Computed values

AgAlSe2 (space group No. 84) by PBEsol (remark: without LO-TO splitting) => highest phonon wavenumber at q = 0 (without LO–TO splitting) 427 cm⁻¹
HoB3 (space group No. 26) by r2SCAN => E_form -0.63 eV/atom